Computed values

Li2TaNbO6 (space group R-3) (-1.5% [11-20] uniaxial strain) was studied in DFT (PBE), where its energy relative to the unstrained cell equals 1.847 meV/atom and its uniaxial stress, positive in tension equals -3.300 GPa. Within PW91, Cu2PbO2 (space group C2/c) (+1.12% shear strain between [001] and [010]) is found to have an energy relative to the unstrained cell of 0.069 meV/atom and a shear stress of 0.129 GPa.